Computed values

r2SCAN+rVV10 with HSE06 band edges predicts that a Vac_Cs center in Cs2CdSn3Se8 in P2_12_12_1, orthorhombic (Wyckoff position 4a (0.25, 0.88, 0.05)) (remark: further charges may be stable) has a number of unpaired electrons (q = 0) of 1 and a number of unpaired electrons (q = -1) of 0.00.